Simulation summary

r²SCAN+U+rVV10 run on C5H6N2NiO6 (P-1) finished: shear modulus = 18.7 GPa, Young's modulus = 48.3 GPa, Poisson ratio = 0.29, density = 2.24 g/cm³, hydrostatic bulk modulus = 24.7 GPa, universal anisotropy index = 8.5
PBE0 run on In4P6S18 (P21/c) finished: calculated least direct gap = 3.28 eV
DFT-PBEsol run on AlBP2 (P3m1), +1% uniaxial strain along [11-20] finished: energy relative to the unstrained cell = 0.876 meV/atom, uniaxial stress, positive in tension = 1.787 GPa
r²SCAN+U run on SnCoF6 (R-3) finished: energy above hull = 0.0 meV/atom, density = 4.51 g/cm³, formation energy with spin-orbit coupling = -2.605 eV/atom
HSE06 + spin-orbit coupling run on AlN/Ga0.875Al0.125N heterostructure grown on Ga0.875Al0.125N(0001) (remark: this method failed a lab check: barrier for holes) finished: hole barrier from the first layer into the second = -0.445 eV
TPSSh run on Cd2Cl3Br (Pmm2) finished: calculated band gap = 3.6 eV
DFT-PBEsol run on In2NiLu (Cmcm), +2.4% biaxial strain in the (001) plane, other dimensions held finished: calculated band gap = 0.0 eV
r²SCAN+rVV10 run on InRbCs2O3 (C2/m) finished: electron mass (along b) = 0.38 m_e, electron mass (at 5° from [101]) = 0.39 m_e, electron mass (at 3° from [10−1]) = 0.55 m_e
r²SCAN+rVV10 run on Bi5Nb3O15 (Pnc2) finished: volume = 14 Å³/atom
r²SCAN+rVV10 run on KRb3I4 (P2/c) finished: volume = 47 Å³/atom
r²SCAN shifted to the HSE06 gap run on ReLa3O8 (Cmcm) finished: refractive index at 589 nm (along a) = 2.43, refractive index at 589 nm (along b) = 2.38, refractive index at 589 nm (along c) = 2.41
DFT-r2SCAN run on Ba3Sb2O6 (P-1) finished: electrons per atom (filled shells, O 2p) = 5.2, band centre from the valence band top (filled shells, O 2p) = -2.29 eV